Within r²SCAN, BaIr4Se8 [C2/m] is found to have an elastic constant (C46) of 11.0 GPa.
TlSe-type thallium indium sulfide [I4/mcm] was studied in r²SCAN+rVV10, where its bulk over shear modulus equals 2.14, its longitudinal sound speed equals 3.02 km/s, its transverse sound speed equals 1.62 km/s, its mean sound speed equals 1.81 km/s, its Debye temperature equals 183 K and its minimum lattice thermal conductivity equals 0.40 W/(m K).
Within r²SCAN, LiAl4O5(OH)3 [P21/m] is found to have a volume of 7.8 Å³/atom.
Within OFR2, a 2D sheet of HfSn2S6 [P-31m] (3 layers) is found to have a surface ionization energy of 6.74 eV.
Within r²SCAN+rVV10, a-Ge24Sb36Te26S14 (at.%) (remark: a learned potential made the glass; its conductivities tend to be high) is found to have a Cahill-Pohl minimum thermal conductivity at 300 K of 0.31 W/(m K), a Cahill-Pohl minimum thermal conductivity at high temperature of 0.31 W/(m K), a longitudinal speed of sound of 2.58 km/s and a transverse speed of sound of 1.43 km/s.
Within r²SCAN, Cs4KLiGa2F12 [R-3m] is found to have a strongest infrared line of 481 cm-1, a strongest infrared line's intensity of 1147 km/mol, a total infrared intensity of 3829 km/mol and a highest polar longitudinal frequency of 567 cm-1.
berthierite (FeSb2S4) was studied in HSE, where its calculated band gap equals 1.97 eV.
Within r²SCAN, TiNi5P [P4/mmm] is found to have a nearest neighbours (Ni–P) of 2.23 Å and a nearest neighbours (Ti–Ni) of 2.55 Å.